DFT results

At the r2SCAN, with a core hole level, Sc6Fe2Al (#71) shows an average Sc 2p3/2 core-electron binding energy (CEBE) in the core-hole approach of 398.23 eV and a span of 2p3/2 XPS binding energies over all scandium sites of 0.17 eV.